Calculated properties

GGA-PBEsol gives MnCo3Fe2Ni2 (space group P-4m2, no. 115) (remark: not the ground state) a unit cell volume of 84.85 Å³ and a number of atoms in the cell of 8.
GGA-PBEsol gives pyrochlore Y2Ti2O7 (space group Fd-3m, no. 227) a unit cell volume of 1014 Å³, a number of atoms in the cell of 88 and a volume per atom of 11.52 Å³.
HSE06 hybrid DFT predicts that CoFe3O6 (space group P-1) has a unit cell volume of 218.0 Å³ and a number of atoms in the cell of 20.
r2SCAN meta-GGA predicts that Na4BaO3 (space group R3, no. 146) has a unit cell volume (hexagonal axes) of 742.1 Å³, a number of atoms in the cell of 48 and a volume per atom of 15.46 Å³.
HSE06 hybrid DFT predicts that MgPtTeO6 (space group P321, no. 150) has a unit cell volume (Z = 3) of 287.0 Å³.
r2SCAN meta-GGA gives SrMgBi2 (space group P4/nmm) a unit cell volume (8 atoms) of 258.0 Å³ and a volume per atom of 32.25 Å³.
r2SCAN meta-GGA gives SrSn2 (space group R-3m) a unit cell volume (hexagonal axes, Z = 3) of 311.4 Å³ and a volume per atom of 34.60 Å³.
r²SCAN+rVV10 predicts that Li5Au5Sb (space group P3m1, no. 156) has a unit cell volume of 180.2 Å³ and a number of atoms in the cell of 11.
SevenNet-l3i5 (machine-learned potential) predicts that KAlO2 (space group P6_3/mmc, no. 194) has a unit cell volume of 92.39 Å³ and a number of atoms in the cell of 8.
HSE06 hybrid DFT predicts that Cs3K2NaP3H3 (space group R3) has a unit cell volume (hexagonal axes, 36 atoms) of 1113 Å³.
r²SCAN+rVV10 gives PAt3O4 (space group P2/c) a unit cell volume of 769.6 Å³, a number of atoms in the cell of 32 and a volume per atom of 24.05 Å³.
r2SCAN meta-GGA gives PbHg7SSe7 (space group P3m1) a unit cell volume of 483.4 Å³, a number of atoms in the cell of 16 and a volume per atom of 30.21 Å³.
GGA-PBEsol gives SnWO5 (space group Pmc2_1, no. 26) a unit cell volume (Z = 2) of 183.2 Å³ and a volume per atom of 13.09 Å³.
GGA-PBEsol gives TaTiW2 (space group F-43m, no. 216) a unit cell volume of 256.9 Å³ and a number of formula units Z of 4.
r2SCAN meta-GGA predicts that Fe7Co11 (space group Cmmm, no. 65) has a unit cell volume of 407.5 Å³ and a number of formula units Z of 2.
GGA-PBE gives CeCo4B4-type LuRh4B4 a unit cell volume (Z = 2) of 209.2 Å³.
GFN1-xTB (tight binding) gives alpha-Sn (space group Fd-3m, no. 227) a unit cell volume (8 atoms) of 275.4 Å³ and a volume per atom of 34.42 Å³.
PET-OMat-S (machine-learned potential) gives Cd3MgS3Se (space group R3m, no. 160) a unit cell volume (hexagonal axes) of 630.1 Å³ and a number of formula units Z of 3.
PET-MAD-S 1.6 (machine-learned potential) gives Mg2PtPd (space group Cmmm) a unit cell volume (8 atoms) of 124.6 Å³.
r2SCAN meta-GGA gives BaCuSi (space group Immm, no. 71) a unit cell volume of 320.3 Å³ and a number of atoms in the cell of 12.
GGA-PBEsol gives Ge2ZnO3 (space group C2/m, no. 12) a unit cell volume (Z = 4) of 326.5 Å³.
GGA-PBEsol predicts that LuInB2O6 (space group R-3, no. 148) has a unit cell volume (hexagonal axes, Z = 3) of 325.4 Å³ and a volume per atom of 10.85 Å³.
GGA-PBEsol predicts that ScPd4InGa2 (space group P4/mmm, no. 123) has a unit cell volume (Z = 1) of 125.6 Å³.
r2SCAN meta-GGA gives CaSnP2Se6 (space group Pc, no. 7) a unit cell volume of 518.6 Å³, a number of formula units Z of 2 and a volume per atom of 25.93 Å³.
r2SCAN meta-GGA gives Rb2AgZnF6 (space group I4/mmm, no. 139) a unit cell volume (Z = 2) of 308.8 Å³.
r²SCAN+rVV10 predicts that BaInN (space group C2/m) has a unit cell volume (12 atoms) of 318.2 Å³.
GGA-PBEsol predicts that LiTa2Ru3 (space group P4/mmm, no. 123) has a unit cell volume (6 atoms) of 86.52 Å³.
r²SCAN+U predicts that EuCr2O4 (space group P2/c) has a unit cell volume of 174.2 Å³, a number of formula units Z of 2 and a volume per atom of 12.44 Å³.
HSE12s predicts that TaPt (space group Cmcm, no. 63) has a unit cell volume (Z = 4) of 131.8 Å³ and a volume per atom of 16.48 Å³.
r²SCAN+rVV10 predicts that ReSTe (space group Cm, no. 8) has a unit cell volume (Z = 8) of 517.9 Å³.
optB88-vdW predicts that W2B (space group I4/mcm, no. 140) has a unit cell volume (Z = 4) of 149.2 Å³.
GGA-PBE predicts that Pb3S2Se (space group P-3m1, no. 164) has a unit cell volume of 170.8 Å³, a number of formula units Z of 1 and a volume per atom of 28.46 Å³.